DFT results

(1 1 2) tetragonal ErNiZnSi<sub>2</sub> surface (#129), NSP calculation | r2SCAN | E<sub>surf</sub>: 1.35 J/m²
NaLa20Ag3S32 (I-4), (312) surface | r2SCAN | E<sub>surf</sub>: 0.66 J/m²
IrPd2BiSbTe (Pnma), (001) surface | PBEsol | E<sub>surf</sub>: 0.70 J/m²
(1 0 0) cubic Y<sub>3</sub>Ir<sub>4</sub>Ge<sub>13</sub> surface (#223) | r2SCAN | E<sub>surf</sub>: 1.07 J/m²
(1 0 0) orthorhombic Zr<sub>2</sub>S surface (#58) | PBEsol | E<sub>surf</sub>: 1.41 J/m²
CaZnOS (P63mc), (20-21) surface | r2SCAN (remark: may be polar) | E<sub>surf</sub>: 0.83 J/m²
L12 TaCo3 (Pm-3m), (110) surface, ending in half a plane of Co over TaCo | r2SCAN | E<sub>surf</sub>: 3.00 J/m²
(1 0 0) orthorhombic scandia surface (#38) | r2SCAN | E<sub>surf</sub>: 0.89 J/m²
(1 1 1) cubic ordered Ba<sub>0.25</sub>Sr<sub>0.5</sub>Ca<sub>0.25</sub> surface (#225), top layer half a plane of Ba, then Sr | r2SCAN | E<sub>surf</sub>: 0.46 J/m²
(1 1 0) monoclinic Y<sub>2</sub>AuP<sub>2</sub>O surface (#12), 7.7 Å thick layer | PBEsol | E<sub>surf</sub>: 1.22 J/m²
(0 0 1) cubic CaPtGe surface (#198), 12.9 Å thick layer | PET-OMat-S (machine-learned potential) | E<sub>surf</sub>: 0.88 J/m²
(1 0 0) monoclinic cobalt digermanide surface (#12), 7.2 Å thick layer | HISS (remark: doubtful: it includes the strain energy of another functional's geometry) | E<sub>surf</sub>: 1.23 J/m²